Formula  Symmetry  Case  Method  Remark  Result  experiment
PtInGa  Pnma, No. 62  -  DFT (r2SCAN)  -  wavelength (dip in reflectance) 440 nm; reflectance (dip in reflectance) 37 %  -
WFeB2  Pmc21  -  DFT (r2SCAN)  the magnetic order is undecided  largest atomic moment 2.02 μB; magnetisation 0.63 T; size of the spin polarisation at Fermi level 30 %; lead of parallel spins over the best other order 2 meV per magnetic atom  -
AlSiCN  Pmc21, No. 26  -  a search for surface states (r²SCAN)  may differ on a face or cut of like energy  theoretical gap at the face 1.72 eV  -
L10 PtZn  -  (001) slab, terminated by a half layer of Zn, with Pt beneath  DFT (r2SCAN)  -  tensile surface stress averaged over directions 0.7 N/m  -
Sc2Rh3Zn2  C2/m, No. 12  -  DFT (r2SCAN)  -  elastic constant (C46) 9.9 GPa  -
amorphous Ge–O (33.3 at.% Ge and 66.7 at.% O)  -  point defect Co_Ge, mean across sites  hybrid DFT (HSE06)  this method missed its lab check; a learned potential made the glass  vertical level above valence band (charge +1 to 0) 2.10 eV; vertical level below conduction band (charge +1 to 0) 3.12 eV; vertical level above valence band (charge 0 to -1) 3.51 eV; vertical level below conduction band (charge 0 to -1) 1.71 eV; vertical level above valence band (charge -1 to 0) 1.45 eV; vertical level below conduction band (charge -1 to 0) 3.78 eV  -
ScMgRh  I4mm, No. 107  -  DFT (r2SCAN)  -  colour CIELAB (L*) 73; colour CIELAB (a*) 1; colour CIELAB (b*) 4; colour CIELAB (C*) 4  -
MgHg2ZnTe4  Pmm2, No. 25  -  DFT (PBEsol)  -  hole mass (harmonic mean over directions) 0.083 m_e  -
RbLuMnS3  Cmcm  -  r²SCAN+rVV10  -  mean electron mass 2.90 electron masses  -
manganese metasilicate clinopyroxene  -  -  r²SCAN+U  -  energy of formation -2.7 eV per atom  MnSiO3 (pyroxmangite, P-1): formation enthalpy = -1323 kJ/mol (298 K)
ordered AlAs0.5P0.5  P-4m2, No. 115  p-type carriers  r²SCAN+SOC  -  highest power factor over relaxation time (300 K) 14 ×10¹⁰ W/(m K² s); highest power factor over relaxation time (600 K) 48 ×10¹⁰ W/(m K² s); highest power factor over relaxation time (900 K) 89 ×10¹⁰ W/(m K² s)  -
Mg6RhIr2  P-3m1, No. 164  193Ir Mössbauer parameters  DFT (r2SCAN)  -  isomer shift against Ir metal (Ir) 0.21 mm/s  -
Gd3NbO7  P-1, No. 2  -  DFT (r2SCAN)  -  electron mass (at 2° from c) 0.94 m_e; electron mass (at 7° from the normal to the ac plane) 2.7 m_e  -
Ti6VRh5  Immm, No. 71  -  DFT (r2SCAN)  -  plasma frequency 3.52 eV; rms Fermi velocity 3.27 ×10⁵ m/s; resistivity times mean free path 14.1 ×10⁻¹⁶ Ω m²; lowest plasma frequency 2.64 eV; highest plasma frequency 4.59 eV; resistivity times mean free path along best axis 8.50 ×10⁻¹⁶ Ω m²  -
SbHCl6  P-1, No. 2  -  r²SCAN+rVV10  -  volume 24 Å³ per atom  -
BiPdScSe3  P21/m  -  r²SCAN+rVV10 shifted to the HSE06 gap  -  refractive index at long wavelengths 3.87; electronic permittivity 15.0; refractive index at 589 nm 4.77; birefringence at long wavelengths 0.263; birefringence at 589 nm 1.296; onset of direct absorption at 1 per μm 0.83 eV  -